| crystal | space group | theory | cell volume per atom [Å³/atom] |
|---|---|---|---|
| Nb7Mo5 | Cmmm, orthorhombic | r2SCAN | 16.9 |